Simulation summary

| Compound | Space group | System | Method | Remark | Result |
|---|---|---|---|---|---|
| monoclinic gold indium germanide (Au$_{5}$In$_{2}$Ge$_{2}$) | #12 | - | DFT-r2SCAN | - | calculated E$_{gap}$ 0.00 eV |
| tetragonal MgRuSn intermetallic | #129 | - | DFT-r2SCAN | - | λ$_{dip}$ (reflectance) 480 nm; reflectivity at the dip wavelength 39 % |
| Ir4Pt | I4/m | - | DFT-r2SCAN | - | closest Ir–Ir contact distance 2.69 Å; shortest Ir–Pt distance 2.74 Å |
| rhombohedral strontium hafnate (SrHfO$_{3}$) | #148 | neutral O vacancy defect ($\mathrm{Vac_{O}}$), 30-atom supercell, elemental reference states | vdW-DF2 | doubtful: it includes the strain energy of another functional's geometry | formation enthalpy 7.04 eV |